Computed values

Formula & Space group & Method & Bulk modulus K [GPa] \\
\hline
tetragonal CdCoMnSi & P4mm & DFT (PBEsol) & 154 \\